Calculated properties

Q: What does DFT (LDA) give for Zr₂B in R3̄m, No. 166?
A: The unit cell volume (hexagonal axes, Z = 6) is 289.9 Å³.

Q: What does DFT-r2SCAN give for Lu₂BiPO₈ in C2, No. 5?
A: The cell volume is 282.8 Å³ and the number of atoms in the cell is 24.

Q: What does DFT-r2SCAN give for K₄Cd₄As₂BiSb in I4mm, No. 107?
A: The cell volume (24 atoms) is 726.5 Å³.

Q: What does DFT-PBEsol give for Ag2GeTe2S in Cmc21?
A: The unit cell volume (24 atoms) is 647.3 Å³.